First-principles data

Compound	Symmetry	Functional	Remark	Total spin moment [μB per formula unit]
monoclinic Cs3In2I7	C2/m	r²SCAN+rVV10	-	0.00
orthorhombic CaGa	Cmcm	r²SCAN+rVV10	-	0.00
hexagonal Zr3O4F4	P-6	r2SCAN	-	0.00
orthorhombic LiMnIr6	Pmmm	r2SCAN	-	0.00
orthorhombic TiNiTaCo6Al3	Pmm2	PBEsol	another spin order may be lower	3.41
orthorhombic RbGd2F7	Cmcm	PBE	-	0.00
monoclinic CrP3O9	Cc	r²SCAN+U	the magnetic order is undecided	3.00
tetragonal Mg2TiMnO6	P4/mmm	AM05	not the ground state	2.99
orthorhombic CaVO3	Cmcm	LDA	another spin order may be lower	1.0
tetragonal Cu2GaBS4	I-4	r2SCAN	-	0.00
TaV3Te8	R-3m	TM	-	3.89
Li4V5O12	P-3	PBE+U	another spin order may be lower	5.00
Na2CaSiO4	I-4	r2SCAN	-	0.00
tetragonal Ir2Co3	I4/mmm	PBEsol	another spin order may be lower	4.67
tetragonal Ti3Ir3Al2	P4/mmm	PBEsol	-	0.00
tetragonal Zr3Pt4Sb4	I-42m	r²SCAN+rVV10	-	0.00
Cu7Al2Sn	Amm2	r2SCAN	-	0.00
CuFeSiO4	Imma	r²SCAN+U	the magnetic order is undecided	0.00
cubic YMn7O12	Im-3	r²SCAN+U	-	28.0
clinopyroxene CaFeSi2O6	-	r²SCAN+U	-	0.00
cubic V6AlGe	Pm-3	r²SCAN+SOC	doubtful	2.48
orthorhombic WCd7As16	I222	r²SCAN+rVV10	-	0.00
arsenopyrite-type OsAsS	-	HSE06	-	0.00
monoclinic BeCuF4	P2_1/c	MS2	other calculations of this phase find no net moment	1.00
monoclinic KSbS2	C2/c	r²SCAN+rVV10	-	0.00
monoclinic SiMnSe4	C2/m	rVV10+SOC	another spin order may be lower	2.78
Li5OCl3	P63/mcm	r2SCAN	-	0.00
UCo3B2	P6/mmm	PBE	-	1.48
monoclinic Zr2TaTe6	C2/m	r²SCAN+rVV10	-	0.00
tetragonal Fe5GaPb2	I4/mmm	LDA	another spin order may be lower	12.28
NaRh2Si2	I4/mmm	r2SCAN	-	0.00
Ni2Cu	P-3m1	PBEsol+SOC	-	0.83